First-principles data

Formula  Space group  Functional  Remark  Heat of formation [eV per atom]
cryolite-type Na₃CuF₆  -  DFT (r2SCAN)  -  -2.53
Nb₃Co₂In₃  P-62m  DFT (r2SCAN)  -  -0.08
MnFe₂Ge₃  Cmmm  BEEF-vdW  -  -0.10
Ag3Cu7  P4/mmm  optPBE-vdW  doubtful: it includes the strain energy of another functional's geometry  0.06
Ag₆Si  P4/mmm  PET-OMat-S (machine-learned potential)  -  0.09
TaTe₂ (tantalum ditelluride)  P-6m2  r2SCAN+D3(BJ)  -  -0.39
PtZnIn2  P63/mmc  r2SCAN+SOC  -  -0.28
SrCu3O4  Cmmm  DFT (r2SCAN)  -  -1.33